First-principles data

Crystal  Space group  measured  Functional  Result
monoclinic Co5Ni7  C2/m  -  PBEsol+DMFT  electronic specific heat coefficient 255.2 mJ/(mol K²)
monoclinic BaNiScTe3  C2/m  -  r2SCAN+rVV10  formation energy relative to the convex hull 70 meV per atom; atomization energy per atom 4.43 eV per atom; Fermi-level density of states 0.30 per eV per atom; unrenormalized Sommerfeld coefficient γ0 4.20 mJ/(mol K²); ρ 6.06 g/cm3; E_form (SOC) -1.282 eV per atom
hexagonal TbPdIn  P-62m  -  r²SCAN  formation energy relative to the convex hull 0.0 meV per atom; Fermi-level density of states 0.82 per eV per atom; unrenormalized Sommerfeld coefficient γ0 5.82 mJ/(mol K²); ρ 9.67 g/cm3
hexagonal TiPtGa  P63/mmc  -  PBEsol+DMFT  electronic specific heat coefficient 5.577 mJ/(mol K²)
orthorhombic Pd2Co5NiGe4  Fmm2  -  PBEsol+DMFT  electronic specific heat coefficient 72.34 mJ/(mol K²)
monoclinic Mn2Pd3O8  C2/m  -  r2SCAN+U  constant-volume heat capacity (Cv, 50 K) 30 J/(mol K); constant-volume heat capacity (Cv, 100 K) 88 J/(mol K); constant-volume heat capacity (Cv, 200 K) 187 J/(mol K); constant-volume heat capacity (Cv, 298 K) 244 J/(mol K); constant-volume heat capacity (Cv, 600 K) 300 J/(mol K); constant-volume heat capacity (Cv, 1000 K) 315 J/(mol K)
tetragonal Cu2InBS4  I-4  -  r²SCAN  mean linear thermal expansivity at 300 K 9.573 ppm/°C; thermodynamic Grüneisen parameter γth at 300 K 1.290; constant-pressure heat capacity at 300 K 172.32 J/(mol K); entropy S at T = 298.15 K 218.64 J/(mol K)
Ca3Rh2P2  Pbcm  -  r²SCAN  formation energy relative to the convex hull 0.0 meV per atom; atomization energy per atom 4.51 eV per atom; Fermi-level density of states 0.22 per eV per atom; unrenormalized Sommerfeld coefficient γ0 3.57 mJ/(mol K²); ρ 4.65 g/cm3
RhPdAuSn  Pmmm  -  r²SCAN  formation energy relative to the convex hull 47 meV per atom; atomization energy per atom 4.36 eV per atom; Fermi-level density of states 0.30 per eV per atom; unrenormalized Sommerfeld coefficient γ0 2.84 mJ/(mol K²); ρ 13.3 g/cm3; E_form (SOC) -0.305 eV per atom
Co2Ni3Pd3  P2/m  -  PBEsol+DMFT  electronic specific heat coefficient 182.40 mJ/(mol K²)
Pd2GaAl4  R-3m  -  r²SCAN  formation energy relative to the convex hull 114 meV per atom; atomization energy per atom 4.10 eV per atom; Fermi-level density of states 0.34 per eV per atom; unrenormalized Sommerfeld coefficient γ0 5.53 mJ/(mol K²); ρ 5.28 g/cm3
BaY4In5  P4/mmm  -  r²SCAN  formation energy relative to the convex hull 30 meV per atom; atomization energy per atom 3.64 eV per atom; Fermi-level density of states 0.58 per eV per atom; unrenormalized Sommerfeld coefficient γ0 13.7 mJ/(mol K²); ρ 6.20 g/cm3
cubic Laves phase LaRh2  -  Sommerfeld coefficient = 6.39 mJ/(mol K²)  r²SCAN  formation energy relative to the convex hull 0.0 meV per atom; atomization energy per atom 5.67 eV per atom; Fermi-level density of states 0.41 per eV per atom; unrenormalized Sommerfeld coefficient γ0 2.88 mJ/(mol K²); ρ 10.22 g/cm3
trigonal Ga3AsSb2  P3m1  -  r²SCAN  lowest zone-center optical phonon frequency (negative if imaginary) 47.56 cm-1; mean linear thermal expansivity at 300 K 7.136 ppm/°C; linear thermal expansivity normal to the c-axis at 300 K 7.484 ppm/°C; c-axis coefficient of thermal expansion (CTE) at 300 K 6.441 ppm/°C; thermodynamic Grüneisen parameter γth at 300 K 0.847; constant-pressure heat capacity at 300 K 142.62 J/(mol K)
orthorhombic Ti3VCN  Amm2  -  PBEsol+DMFT  electronic specific heat coefficient 8.460 mJ/(mol K²)
SrPt2In7  I4/mmm  -  r²SCAN  formation energy relative to the convex hull 102 meV per atom; atomization energy per atom 3.45 eV per atom; Fermi-level density of states 0.48 per eV per atom; unrenormalized Sommerfeld coefficient γ0 11.3 mJ/(mol K²); ρ 8.65 g/cm3; E_form (SOC) -0.446 eV per atom